{"compound": "AgYBaTe3", "space_group": "Cmcm, no. 63", "system": "at 300 K", "method": "r²SCAN+rVV10", "median speed of heat-carrying phonons along the lowest-κ direction [km s⁻¹]": 1.5, "median phonon lifetime (heat-carrying modes, minimum-κ direction) [ps]": 26}
{"compound": "Zr2BaO5", "space_group": "C2/m, no. 12", "system": "at 300 K", "method": "DFT-r2SCAN", "median speed of heat-carrying phonons along the lowest-κ direction [km s⁻¹]": 1.7, "median phonon lifetime (heat-carrying modes, minimum-κ direction) [ps]": 3.5}
{"compound": "MoSeS", "space_group": "P-6m2, no. 187", "system": "at 600 K", "method": "r²SCAN+rVV10", "median speed of heat-carrying phonons along the lowest-κ direction [km s⁻¹]": 1.5, "median phonon lifetime (heat-carrying modes, minimum-κ direction) [ps]": 49}
{"compound": "PuBr3-type NdBr3", "system": "at 600 K", "method": "r²SCAN+rVV10", "median velocity of phonons carrying heat along the best-conducting direction [km s⁻¹]": 1.6, "median lifetime of the phonons responsible for heat conduction along the easiest heat-flow direction [ps]": 3.8}
{"compound": "YSbS3", "space_group": "P2_1/m, no. 11", "system": "at 300 K", "method": "r²SCAN+rVV10", "median speed of heat-carrying phonons along the lowest-κ direction [km s⁻¹]": 1.7, "median phonon lifetime (heat-carrying modes, minimum-κ direction) [ps]": 17}
{"compound": "HfTeO5", "space_group": "C2/c, no. 15", "system": "at 300 K", "method": "DFT-r2SCAN", "median speed of heat-carrying phonons along the lowest-κ direction [km s⁻¹]": 2.3, "median phonon lifetime (heat-carrying modes, minimum-κ direction) [ps]": 9.3}
{"compound": "AgTi2", "space_group": "I4/mmm, no. 139", "system": "at 600 K", "method": "DFT-r2SCAN", "median speed of heat-carrying phonons along the lowest-κ direction [km s⁻¹]": 2.4, "median phonon lifetime (heat-carrying modes, minimum-κ direction) [ps]": 5.2}
{"compound": "AuMgRbSe2", "space_group": "Cmme, no. 67", "system": "at 300 K", "method": "r²SCAN+rVV10", "median speed of heat-carrying phonons along the lowest-κ direction [km s⁻¹]": 1.1, "median phonon lifetime (heat-carrying modes, minimum-κ direction) [ps]": 6.1}
{"compound": "MnNdSbO", "space_group": "P4/nmm, no. 129", "system": "at 300 K", "method": "DFT-r2SCAN", "median speed of heat-carrying phonons along the lowest-κ direction [km s⁻¹]": 1.6, "median phonon lifetime (heat-carrying modes, minimum-κ direction) [ps]": 41}
{"compound": "BaCr2S4", "space_group": "Pmmn", "system": "at 300 K", "method": "DFT-r2SCAN", "median speed of heat-carrying phonons along the lowest-κ direction [km s⁻¹]": 2.1, "median phonon lifetime (heat-carrying modes, minimum-κ direction) [ps]": 20}
{"compound": "LiBeAs", "space_group": "P4/nmm", "system": "at 300 K", "method": "DFT-r2SCAN", "median velocity of phonons carrying heat along the best-conducting direction [km s⁻¹]": 2.6, "median lifetime of the phonons responsible for heat conduction along the easiest heat-flow direction [ps]": 5.4}
{"compound": "NiCsBr3", "space_group": "P6_3/mmc, no. 194", "system": "at 300 K", "method": "r²SCAN+U+rVV10", "median velocity of phonons carrying heat along the best-conducting direction [km s⁻¹]": 1.5, "median lifetime of the phonons responsible for heat conduction along the easiest heat-flow direction [ps]": 2.7}
{"compound": "Gd3BiO3", "space_group": "C2/m", "system": "at 300 K", "method": "DFT-r2SCAN", "median velocity of phonons carrying heat along the best-conducting direction [km s⁻¹]": 1.6, "median lifetime of the phonons responsible for heat conduction along the easiest heat-flow direction [ps]": 11}
{"compound": "GaSe2", "space_group": "P1, no. 1", "system": "at 600 K", "method": "r²SCAN+rVV10", "median velocity of phonons carrying heat along the best-conducting direction [km s⁻¹]": 1.6, "median lifetime of the phonons responsible for heat conduction along the easiest heat-flow direction [ps]": 7.0}
{"compound": "ordered Ba0.5Ca0.5CO3", "space_group": "P2_1/m, no. 11", "system": "at 300 K", "method": "DFT-r2SCAN", "median phonon group velocity (heat-carrying modes) [km s⁻¹]": 2.4, "median relaxation time of heat-carrying phonons [ps]": 4.0}
{"compound": "ZnBa2Sb2", "space_group": "Cmc2_1, no. 36", "system": "at 300 K", "method": "r²SCAN+rVV10", "median speed of heat-carrying phonons along the lowest-κ direction [km s⁻¹]": 1.4, "median phonon lifetime (heat-carrying modes, minimum-κ direction) [ps]": 8.9}
{"compound": "RhGaCa2O5", "space_group": "Cmc2_1, no. 36", "system": "at 600 K", "method": "DFT-r2SCAN", "median speed of heat-carrying phonons along the lowest-κ direction [km s⁻¹]": 2.2, "median phonon lifetime (heat-carrying modes, minimum-κ direction) [ps]": 4.1}
{"compound": "InSiTe3", "space_group": "C2/m", "system": "at 600 K", "method": "r²SCAN+rVV10", "median speed of heat-carrying phonons along the lowest-κ direction [km s⁻¹]": 1.4, "median phonon lifetime (heat-carrying modes, minimum-κ direction) [ps]": 38}
{"compound": "CrPS4", "space_group": "C2/m", "system": "at 600 K", "method": "r²SCAN+rVV10", "median speed of heat-carrying phonons along the lowest-κ direction [km s⁻¹]": 1.6, "median phonon lifetime (heat-carrying modes, minimum-κ direction) [ps]": 19}
{"compound": "Au2ZnO4", "space_group": "I4_1/amd, no. 141", "system": "at 300 K", "method": "DFT-r2SCAN", "median velocity of phonons carrying heat along the best-conducting direction [km s⁻¹]": 2.0, "median lifetime of the phonons responsible for heat conduction along the easiest heat-flow direction [ps]": 13}
{"compound": "Ag2AlF5", "space_group": "Immm", "system": "at 300 K", "method": "DFT-r2SCAN", "median velocity of phonons carrying heat along the best-conducting direction [km s⁻¹]": 2.6, "median lifetime of the phonons responsible for heat conduction along the easiest heat-flow direction [ps]": 0.56}
{"compound": "beta-Ge3N4", "system": "at 300 K", "method": "DFT-r2SCAN", "median velocity of phonons carrying heat along the best-conducting direction [km s⁻¹]": 3.3, "median lifetime of the phonons responsible for heat conduction along the easiest heat-flow direction [ps]": 20}
{"compound": "Rb2MoO6Se", "space_group": "Pnma, no. 62", "system": "at 300 K", "method": "DFT-r2SCAN", "median velocity of phonons carrying heat along the best-conducting direction [km s⁻¹]": 1.7, "median lifetime of the phonons responsible for heat conduction along the easiest heat-flow direction [ps]": 0.89}
{"compound": "Nd4Si3S12", "space_group": "R3c, no. 161", "system": "at 300 K", "method": "DFT-r2SCAN", "median speed of heat-carrying phonons along the lowest-κ direction [km s⁻¹]": 0.70, "median phonon lifetime (heat-carrying modes, minimum-κ direction) [ps]": 2.3}
{"compound": "PtGe2Te2S2", "space_group": "C2/m, no. 12", "system": "at 300 K", "method": "r²SCAN+rVV10", "median velocity of phonons carrying heat along the best-conducting direction [km s⁻¹]": 1.6, "median lifetime of the phonons responsible for heat conduction along the easiest heat-flow direction [ps]": 31}
{"compound": "GaScBa2S5", "space_group": "Cmc2_1, no. 36", "system": "at 600 K", "method": "r²SCAN+rVV10", "median velocity of phonons carrying heat along the best-conducting direction [km s⁻¹]": 1.6, "median lifetime of the phonons responsible for heat conduction along the easiest heat-flow direction [ps]": 4.2}
{"compound": "ordered W0.5Mo0.5Te2", "space_group": "P-6m2, no. 187", "system": "at 300 K", "method": "r²SCAN+rVV10", "median speed of heat-carrying phonons along the lowest-κ direction [km s⁻¹]": 1.2, "median phonon lifetime (heat-carrying modes, minimum-κ direction) [ps]": 130}
{"compound": "MgAg2P2S6", "space_group": "C2/c, no. 15", "system": "at 300 K", "method": "r²SCAN+rVV10", "median speed of heat-carrying phonons along the lowest-κ direction [km s⁻¹]": 1.2, "median phonon lifetime (heat-carrying modes, minimum-κ direction) [ps]": 6.8}
{"compound": "NiPS3", "space_group": "R-3, no. 148", "system": "at 300 K", "method": "r²SCAN+rVV10", "median speed of heat-carrying phonons along the lowest-κ direction [km s⁻¹]": 2.0, "median phonon lifetime (heat-carrying modes, minimum-κ direction) [ps]": 38}
{"compound": "BaSi4O9", "space_group": "P321", "system": "at 600 K", "method": "DFT-r2SCAN", "median speed of heat-carrying phonons along the lowest-κ direction [km s⁻¹]": 2.0, "median phonon lifetime (heat-carrying modes, minimum-κ direction) [ps]": 5.7}
{"compound": "SrEr2S4", "space_group": "Pnma", "system": "at 600 K", "method": "DFT-r2SCAN", "median speed of heat-carrying phonons along the lowest-κ direction [km s⁻¹]": 1.6, "median phonon lifetime (heat-carrying modes, minimum-κ direction) [ps]": 8.6}
{"compound": "Ni4MgO8", "space_group": "R-3m, no. 166", "system": "at 600 K", "method": "r²SCAN+U", "median speed of heat-carrying phonons along the lowest-κ direction [km s⁻¹]": 2.6, "median phonon lifetime (heat-carrying modes, minimum-κ direction) [ps]": 13}